{"compound": "BaSnZnSb2", "space_group": "Cmc21", "method": "GGA-PBEsol", "volume of the unit cell [Å³]": 601.7, "number of atoms in the cell": 20, "volume per atom [Å³]": 30.09}
{"compound": "CsKLi4Rb2Te4", "space_group": "I4mm", "method": "GGA-PBEsol", "unit-cell volume [Å³]": 755.9, "number of atoms in the cell": 24, "volume per atom [Å³]": 31.50}
{"compound": "Co2CrRh", "space_group": "I-4m2", "method": "r2SCAN meta-GGA", "unit-cell volume (8 atoms) [Å³]": 98.00, "volume per atom [Å³]": 12.25}
{"compound": "ZrTi3Si3Ge", "space_group": "Pm", "method": "r2SCAN meta-GGA", "conventional cell volume (8 atoms) [Å³]": 126.6, "volume per atom [Å³]": 15.82}